the study of adsorption in HSE06 (starting from r²SCAN's structures) gives the monoclinic Rh₄SiAs₃(001) surface (Pm) an E_ads of CO (HSE06) of -0.97 eV.